Compound; Space group; Functional; Result
RhMg2Ge2; C2/m, monoclinic; DFT (r2SCAN); worst-axis ρ_0λ 29.9 ×10⁻¹⁶ Ω m²
ScCo4In; P63mc; DFT (r2SCAN); "worst-axis ρ_0λ 18.8 ×10⁻¹⁶ Ω m²; current spin polarization 34 %"
HfTaMn; Imma; DFT (r2SCAN); "worst-axis ρ_0λ 18.6 ×10⁻¹⁶ Ω m²; current spin polarization 25 %"
SrIrAl5; P4/mmm; DFT (r2SCAN); worst-axis ρ_0λ 31.3 ×10⁻¹⁶ Ω m²
Y2Fe3CoSi4; P-4m2; DFT (r2SCAN); "worst-axis ρ_0λ 20.2 ×10⁻¹⁶ Ω m²; current spin polarization 1 %"
AlFeSc4; C2/c, monoclinic; DFT (r2SCAN); worst-axis ρ_0λ 71.5 ×10⁻¹⁶ Ω m²
Mg5Au3In; P63/mcm; DFT (r2SCAN); worst-axis ρ_0λ 16.4 ×10⁻¹⁶ Ω m²
Ga4Ni5La2; Fmmm, orthorhombic; DFT (r2SCAN); "worst-axis ρ_0λ 21.0 ×10⁻¹⁶ Ω m²; current spin polarization 8 %"
PdNiY; Imma, orthorhombic; DFT (r2SCAN); worst-axis ρ_0λ 19.4 ×10⁻¹⁶ Ω m²
Sc4Bi2O; I4/mmm; DFT (r2SCAN); worst-axis ρ_0λ 49.0 ×10⁻¹⁶ Ω m²
IrBa6O2; C2/c, monoclinic; r2SCAN+rVV10; "worst-axis ρ_0λ 91.4 ×10⁻¹⁶ Ω m²; current spin polarization 8 %"
Cr3RhP4; Pm; DFT (r2SCAN); "worst-axis ρ_0λ 40.8 ×10⁻¹⁶ Ω m²; current spin polarization 30 %"
GaRu4Zr5; P4/mmm, tetragonal; DFT (r2SCAN); worst-axis ρ_0λ 25.0 ×10⁻¹⁶ Ω m²
In8Mg2Ca; C2/m, monoclinic; DFT (r2SCAN); worst-axis ρ_0λ 14.5 ×10⁻¹⁶ Ω m²
PdBa2P3; P21/c, monoclinic; r2SCAN+rVV10; worst-axis ρ_0λ 92.1 ×10⁻¹⁶ Ω m²
Ga4AuRh3La2; P-4m2, tetragonal; DFT (r2SCAN); worst-axis ρ_0λ 32.1 ×10⁻¹⁶ Ω m²